With LDA, we obtain for MoSi2-type AlAu2 a unit-cell volume of 94.31 Å³, a number of atoms in the cell of 6 and a volume per atom of 15.72 Å³.

With r²SCAN, we obtain for PtBaLi2 in R3m, no. 160 a unit-cell volume (hexagonal axes, Z = 3) of 294.1 Å³ and a volume per atom of 24.51 Å³.